Simulation summary

compound	space group	method	result
Nb₃IrTe₆	P6₃22	r2SCAN meta-GGA	unit cell volume 485.2 Å³; number of formula units Z 2
BaGe₂	P3̄m1	r2SCAN meta-GGA	unit cell volume 83.82 Å³; number of formula units Z 1
KCs₃F₄	Pm3̄m	PBE+D3(BJ)	unit cell volume 211.4 Å³; number of formula units Z 1; volume per atom 26.42 Å³
Al₄ScCuO₈	R3m	HSEsol	unit cell volume (hexagonal axes) 401.8 Å³; number of atoms in the cell 42